CdMg₃Sb₄ (space group P2₁, No. 4), temperature: 300, bands: hse06, carriers: electrons, doping: 19 | perturbation theory (r2SCAN) | optical dielectric constant (AMSET input): 13.8
AgCuCdSiTe4 (space group I-4) | perturbation theory (r2SCAN) | optical dielectric constant (AMSET input): 9.9
ZnMg₃O₄ (space group Pm3̄m, No. 221) | perturbation theory (r2SCAN) | optical dielectric constant (AMSET input): 3.4
BaSiP₂ (space group C2/c, No. 15) | perturbation theory (r2SCAN) | optical dielectric constant (AMSET input): 8.2
SnGa₄Sb₂Te (space group I4̄2m, No. 121) | perturbation theory (r2SCAN) | optical dielectric constant (AMSET input): 15.6